When the $\mathrm{F_{Se}}$ defect in Ga$_{2}$Cu$_{2}$Se$_{3}$S in C2, monoclinic (site 2a at 0 0.74 0, in the growth that favours it most) is calculated with r2SCAN with HSE06 band edges, the formation energy with Fermi level at valence band top (charge +1) is 0.79 eV and the formation energy with Fermi level at valence band top (charge -1) is 2.99 eV.